{"compound": "triclinic Cs₂Al₂O(AsO₄)₂", "space_group": "P1̄, no. 2", "method": "DFT-r2SCAN", "r2SCAN gap without the coupling [eV]": 4.79}
{"compound": "monoclinic BaCa(CO₃)₂ (barium calcium carbonate)", "space_group": "C2/c, no. 15", "method": "DFT-r2SCAN", "r2SCAN gap without the coupling [eV]": 5.42}
{"compound": "triclinic C₁₃H₂₀O₃", "space_group": "P1̄, no. 2", "method": "DFT-r2SCAN", "r2SCAN gap without the coupling [eV]": 3.80}
{"compound": "rhombohedral CsRbAl₂F₈", "space_group": "R3̄, no. 148", "method": "DFT-r2SCAN", "r2SCAN gap without the coupling [eV]": 7.61}